Simulation summary

GeO8SrTa2 [C2/m]; PBEsol; effective mass of electrons: 0.80 mₑ
NaAg2HCl4 [Fmm2]; r2SCAN; effective mass of electrons: 0.35 mₑ
Bi2S3Sb4Te6 [Cm], isolated sheet, thickness 1 layer; HISS; effective mass of electrons: 0.17 mₑ
Cl3Ti [C2/m]; r2SCAN+U+rVV10; effective mass of electrons: 12.00 mₑ